DFT results

Compound, Space group, System, Functional, Remark, Result
monoclinic Cu3As2, C2/m, -, r2SCAN+rVV10, -, V/N 15.8 A^3/atom
MgGa2O4, P4122, "interstitial Mg, in the growth that favours it most", r2SCAN with HSE06 band edges, further charges may be stable, formation energy in the +2 charge state with the Fermi level at the valence band maximum -3.17 eV
triclinic BaVF6, P-1, -, DFT-HSE06, -, maximum magnitude of the atomic-sphere moment μ(V) 0.77 μB
orthorhombic TmFeO3, Pnma, -, DFT-HSE06, -, formation energy per atom -2.79 eV atom⁻¹